## CdZn3Mg4Te8 in No. 5
DFT-HSE06 results
cell volume: 1026 Å³
number of formula units Z: 2

## Au2Sr3Sb2 in No. 12
r²SCAN+rVV10 results
cell volume: 418.3 Å³
number of formula units Z: 2

## AuNaTe in No. 186
DFT-HSE06 results
remark: doubtful
cell volume: 161.0 Å³
number of atoms in the cell: 6

## ZnMnCaSb2 in No. 164
DFT-r2SCAN results
cell volume: 259.5 Å³
number of formula units Z: 2

## RhMn5 in No. 65
DFT-r2SCAN results
cell volume: 170.5 Å³
number of formula units Z: 2
volume per atom: 14.21 Å³

## RuAg18N6Se5O18 in No. 143
DFT-r2SCAN results
cell volume: 715.2 Å³
number of atoms in the cell: 48
volume per atom: 14.90 Å³

## AlNaTe2 in No. 140
DFT-HSE06 results
cell volume (Z = 4): 466.6 Å³

## Sr4AsBiO in No. 107
DFT-PBEsol results
cell volume (14 atoms): 406.6 Å³
volume per atom: 29.05 Å³

## CdZnGe2Bi4 in No. 82
r²SCAN+SOC results
cell volume (16 atoms): 538.0 Å³
volume per atom: 33.62 Å³

## InAg3 in No. 139
DFT-PBEsol results
cell volume (8 atoms): 141.8 Å³

## Tl3OI in No. 221
DFT-HSE06 results
cell volume: 152.9 Å³
number of atoms in the cell: 5
volume per atom: 30.58 Å³

## SnSi7C4Ge4 in P3m1
rev-vdW-DF2 results
cell volume: 249.4 Å³
number of atoms in the cell: 16
volume per atom: 15.59 Å³

## W2YLaN6 in No. 38
PET-OMAD-S (machine-learned potential) results
cell volume (20 atoms): 285.4 Å³
volume per atom: 14.27 Å³

## Cu3CrLa2P4 in No. 115
MACE-MPA-0 (machine-learned potential) results
cell volume (10 atoms): 170.9 Å³

## FeTl3Cl5 in No. 140
r²SCAN+U results
cell volume (Z = 4): 1032 Å³

## CuMo7 in No. 123
MACE-MPA-0 (machine-learned potential) results
cell volume: 123.0 Å³
number of formula units Z: 1

## BiSb3O2S4 in No. 8
SevenNet-0 (machine-learned potential) results
cell volume (20 atoms): 477.1 Å³
volume per atom: 23.86 Å³

## AuNaC2 in No. 123
SevenNet-0 (machine-learned potential) results
cell volume (4 atoms): 76.51 Å³

## C11b molybdenum digermanide
DFT-PBEsol results
cell volume: 89.01 Å³
number of formula units Z: 2

## Sn2NiZnY in No. 119
DFT-PBEsol results
cell volume: 200.2 Å³
number of atoms in the cell: 10

## Bi2Mg2Ba3Sb2 in No. 12
r²SCAN+rVV10 results
cell volume (Z = 2): 647.5 Å³

## V3Cr2Se6 in No. 162
DFT-r2SCAN results
cell volume (11 atoms): 208.2 Å³

## Sn2Si3 in No. 166
DFT-r2SCAN results
cell volume (hexagonal axes): 771.9 Å³
number of formula units Z: 6

## L10 GaMn
optB88-vdW results
cell volume (2 atoms): 26.91 Å³